Calculated properties

crystal, method, remark, result
Tl(0001) on SnO2-ended BaSnO3(001) (cubic perovskite structure), r2SCAN+rVV10 with HSE06 band edges, -, Schottky barrier Φn -0.14 eV
Bi(0001)/Mg-terminated KMgF3(001), r2SCAN+rVV10 with HSE06 band edges, -, Schottky barrier Φn 4.91 eV
Ir(001)/ZrO2-terminated BaZrO3(001), r2SCAN+rVV10 with HSE06 band edges, -, Schottky barrier Φn 2.22 eV
PdH/Ge(110) stack, r2SCAN with HSE06 band edges, this method failed its lab check, Schottky barrier Φn 0.55 eV; Schottky barrier Φp 0.10 eV
RhSi(100)/Sr4As2O(001), r2SCAN+rVV10 with HSE06 band edges, this method failed a lab check: a barrier's change between two metals on one substrate, Schottky barrier Φn 0.823 eV; Schottky barrier Φp 0.925 eV
HfH2(101)/cubic C(100), r2SCAN+rVV10 with HSE06 band edges, this method failed a lab check: a barrier's change between two metals on one substrate, Schottky barrier Φn 4.54 eV; Schottky barrier Φp 0.77 eV
PtIn2 on diamond(001), r2SCAN with HSE06 band edges, this method failed its lab check, Schottky barrier Φn 4.57 eV; Schottky barrier Φp 0.73 eV
TiPt8/diamond(110) stack, r2SCAN with HSE06 band edges, this method failed its lab check, Schottky barrier Φn 4.15 eV; Schottky barrier Φp 1.15 eV
Ru2B3/CdSe(000-1) stack, r2SCAN with HSE06 band edges, this method failed its lab check, Schottky barrier Φn -0.06 eV; Schottky barrier Φp 1.48 eV
ML ZrS2/Pd(110) interface, r2SCAN+rVV10 with HSE06 band edges, "this method failed a lab check: a barrier's change between two contacts, against spectra", Schottky barrier Φn 0.606 eV; Schottky barrier Φp 1.38 eV
"TaSi2/Si(001) stack, with segregated B", r2SCAN with HSE06 band edges, this method failed its lab check, Schottky barrier Φn 0.57 eV; Schottky barrier Φp 0.55 eV
V2B3(010)/Mg2Si(110), r2SCAN+rVV10 with HSE06 band edges, this method failed a lab check: a barrier's change between two metals on one substrate, Schottky barrier Φn 0.06 eV; Schottky barrier Φp 0.48 eV
TaC(100)/AgScSe2(10-10), r2SCAN+rVV10 with HSE06 band edges, this method failed a lab check: a barrier's change between two metals on one substrate, Schottky barrier Φn 0.82 eV; Schottky barrier Φp 0.53 eV
"Pt2Si(100)/CaMg2Sb2(0001), fit 2", r2SCAN+rVV10 with HSE06 band edges, this method failed a lab check: a barrier's change between two metals on one substrate, Schottky barrier Φn 0.703 eV; Schottky barrier Φp 0.472 eV
"LuSi/Si(001) stack, with segregated W", r2SCAN with HSE06 band edges, this method failed its lab check, Schottky barrier Φn 0.33 eV; Schottky barrier Φp 0.79 eV
a-AlPO4 gate dielectric on GaN, r2SCAN with hybrid band edges, a learned potential made the glass; this method failed a lab check: barrier for electrons, ΔEc (AlPO4 minus GaN) 4.08 eV
P63/mmc Nd(0001) on R-3m RbTmO2(0001), r2SCAN+rVV10 with HSE06 band edges, this method failed a lab check: a barrier's change between two metals on one substrate; 4f levels left out, Schottky barrier Φn 4.33 eV; Schottky barrier Φp 0.79 eV
a-Ga0.8Sr0.2O1.4 gate dielectric on 4H-SiC, r2SCAN with hybrid band edges, a learned potential made the glass; this method failed a lab check: barrier for electrons, ΔEc (Ga0.8Sr0.2O1.4 minus 4H-SiC) -0.942 eV
Nb/CdSe(0001) stack, r2SCAN with HSE06 band edges, this method failed a lab check: a barrier's change between two contacts on one III–V crystal; this method failed a lab check: a barrier's change between two nitrides or other such compounds on Si or Ge, Schottky barrier Φn -0.376 eV; Schottky barrier Φp 1.79 eV
RuO2(100)/CdO(100), r2SCAN+rVV10 with HSE06 band edges, this method failed a lab check: a barrier's change between two metals on one substrate, Schottky barrier Φn -0.268 eV; Schottky barrier Φp 1.15 eV
Co2Si(100)/Sb2S3(101), r2SCAN+rVV10 with HSE06 band edges, this method failed a lab check: a barrier's change between two metals on one substrate, Schottky barrier Φn 0.97 eV; Schottky barrier Φp 0.81 eV
Ir/BAs(110) stack, r2SCAN with HSE06 band edges, this method failed a lab check: a barrier's change between two contacts on one III–V crystal; this method failed a lab check: a barrier's change between two nitrides or other such compounds on Si or Ge, Schottky barrier Φn 1.38 eV; Schottky barrier Φp 0.38 eV
amorphous Ti0.9Sc0.1O1.95 on Ge, r2SCAN with hybrid band edges, a learned potential made the glass; this method failed its lab check, ΔEc (Ti0.9Sc0.1O1.95 minus Ge) 1.274 eV; ΔEv (barrier for holes from Ge into Ti0.9Sc0.1O1.95) 2.876 eV
Cu(110)/LaSb5O12(10-14), r2SCAN+rVV10 with HSE06 band edges, this method failed a lab check: a barrier's change between two metals on one substrate, Schottky barrier Φn 1.50 eV; Schottky barrier Φp 3.21 eV
ML PdS2/W(111) interface, r2SCAN+rVV10 with HSE06 band edges, "the sheet didn't stay whole; this method failed a lab check: a barrier's change between two contacts, against spectra", Schottky barrier Φn 1.188 eV; Schottky barrier Φp 1.049 eV
SrAg5(10-10)/ZnSnAs2(101), r2SCAN+rVV10 with HSE06 band edges, this method failed a lab check: a barrier's change between two metals on one substrate, Schottky barrier Φn 0.30 eV; Schottky barrier Φp 0.34 eV
VSi2/InGaP2(001) stack, r2SCAN with HSE06 band edges, this method failed a lab check: a barrier's change between two contacts on one III–V crystal; this method failed a lab check: a barrier's change between two nitrides or other such compounds on Si or Ge, Schottky barrier Φn 0.64 eV; Schottky barrier Φp 1.09 eV
Fm-3m Co2FeAl(111) on P-3m1 La2O3(0001), r2SCAN+rVV10 with HSE06 band edges, this method failed a lab check: a barrier's change between two metals on one substrate, Schottky barrier Φn 1.34 eV; Schottky barrier Φp 3.94 eV
ScAu/Ga2AsSb(001) stack, r2SCAN with HSE06 band edges, this method failed its lab check, Schottky barrier Φn -0.07 eV; Schottky barrier Φp 0.48 eV
Fe3Si(111)/Rb2Se3(110), r2SCAN+rVV10 with HSE06 band edges, this method failed a lab check: a barrier's change between two metals on one substrate, Schottky barrier Φn 1.25 eV; Schottky barrier Φp 0.299 eV
InBi/Ge(111) stack, r2SCAN with HSE06 band edges, this method failed its lab check, Schottky barrier Φn 0.65 eV; Schottky barrier Φp 0.01 eV
Nb(110)/AlP(110), r2SCAN+rVV10 with HSE06 band edges, this method failed a lab check: a barrier's change between two metals on one substrate, Schottky barrier Φn 0.483 eV; Schottky barrier Φp 1.78 eV